With r²SCAN, we obtain for FeIr5 in Amm2 a Fe 3d projected DOS at the Fermi level (states/eV per Fe atom) of 0.64 and an Ir 5d projected DOS at the Fermi level (states/eV per Ir atom) of 0.91.
Calculations on Ba<sub>3</sub>IrPt in No. 166 with r²SCAN+rVV10 yield a Ba 5d projected DOS at the Fermi level (states/eV per Ba atom) of 0.37, an Ir 5d projected DOS at the Fermi level (states/eV per Ir atom) of 0.86 and a Pt 5d projected DOS at the Fermi level (states/eV per Pt atom) of 0.039.
Calculations on Ba<sub>2</sub>NbOS<sub>3</sub> in No. 71 with r²SCAN yield a Ba 5d projected DOS at the Fermi level (states/eV per Ba atom) of 0.027, a Nb 4d projected DOS at the Fermi level (states/eV per Nb atom) of 1.00, an O 2p projected DOS at the Fermi level (states/eV per O atom) of 0.018 and a S 3p projected DOS at the Fermi level (states/eV per S atom) of 0.096.
With r²SCAN+rVV10, we obtain for Ba<sub>6</sub>SeS<sub>3</sub>Br<sub>2</sub> in No. 12 a Ba 5d projected DOS at the Fermi level (states/eV per Ba atom) of 0.62, a Se 4p projected DOS at the Fermi level (states/eV per Se atom) of 0.041, a S 3p projected DOS at the Fermi level (states/eV per S atom) of 0.028 and a Br 4p projected DOS at the Fermi level (states/eV per Br atom) of 0.027.